Computed values

Formula	Symmetry	Theory	Modulus of rigidity (G) [GPa]	Elastic modulus (E) [GPa]
orthorhombic Sc₃ZnC₄	Immm, orthorhombic	r²SCAN	117.4	283
orthorhombic ZnWTeO₆	P2₁2₁2, orthorhombic	r²SCAN	30.4	79